Simulation summary

[GW (G0W0@HSE06)] rhombohedral cesium hexafluoroiodate(V) (CsIF6) (space group R-3): theoretical lowest direct band-gap energy E_dir = 7.411 eV